crystal & symmetry & method & result \\
\hline
CaMnN2 & Pnma, no. 62 & DFT (r2SCAN) & average manganese spin moment with its induced spin polarisation included 1.99 μB \\
NaYb2F7 & Cmm2, no. 35 & DFT (r2SCAN) & ⟨V_Bader⟩(Na) 8.9 Å^3; ⟨V_Bader⟩(Yb) 11.8 Å^3; ⟨V_Bader⟩(F) 16.6 Å^3 \\
Li2CeAcSe4 & P2/m & r²SCAN+rVV10 & mh* (∥ b) 27 m_e \\
Sr2Cu3Zn5 & P-4m2 & DFT (r2SCAN) & plasma frequency 5.27 eV; √⟨v_F²⟩ 7.08 ×10⁵ m/s; λ × ρ0 13.1 ×10⁻¹⁶ Ω m²; lowest plasma frequency ωp 4.18 eV; maximum plasma frequency 5.73 eV; product of resistivity and electron mean free path along the most favourable axis 11.0 ×10⁻¹⁶ Ω m² \\